DFT results

| compound | space group | system | functional | remark | result |
|---|---|---|---|---|---|
| zinc-blende AlP | - | -2% (001) biaxial strain | DFT (PBE) | - | strain energy per atom 6.984 meV/atom; average of the two in-plane principal stresses (tension taken as positive) -2.704 GPa |
| AlB2P2As | I-4m2 | +0.5% uniaxial strain along [001] | WC | - | strain energy per atom 0.207 meV/atom; uniaxial stress (tension positive) 1.052 GPa |
| alpha-W | - | -2% (001) biaxial strain | PET-OMAD-S (machine-learned potential) | - | strain energy per atom 17.84 meV/atom; average of the two in-plane principal stresses (tension taken as positive) -9.354 GPa |
| TiSiC2 | R3m | +2% biaxial strain parallel to (0001), zero out-of-plane strain | WC | - | strain energy per atom 12.42 meV/atom; average of the two in-plane principal stresses (tension taken as positive) 8.406 GPa |
| zinc-blende CdTe | F-43m | +3% biaxial strain parallel to (001), zero out-of-plane strain | DFT (PBEsol) | - | strain energy per atom 15.17 meV/atom; average of the two in-plane principal stresses (tension taken as positive) 2.359 GPa |
| ordered Ge0.75Si0.25 | P3m1 | -1.5% (0001) biaxial strain | r2SCAN meta-GGA | - | strain energy per atom 6.854 meV/atom; average of the two in-plane principal stresses (tension taken as positive) -3.263 GPa |
| Ti2NbZrO8 | C222 | +2.4% (010) biaxial strain | DFT (PBE) | - | strain energy per atom 10.88 meV/atom; average of the two in-plane principal stresses (tension taken as positive) 5.970 GPa |
| NiPdGe2 | Pmn21 | uniaxial strain ε = +1.2% along [010] | DFT (PBEsol) | doubtful | strain energy per atom 0.803 meV/atom |